Bi1 In1 Sn2 Te4 [I-4m2, no. 119] | r2SCAN+rVV10 | shear modulus 23.9 GPa | Young's modulus 61.2 GPa | Poisson ratio 0.28 | density 7.00 g/cm³ | hydrostatic bulk modulus 45.8 GPa | universal anisotropy index 3.8
C2 Hf1 Nb2 [Immm, no. 71] | r²SCAN | shear modulus 138 GPa | Young's modulus 341 GPa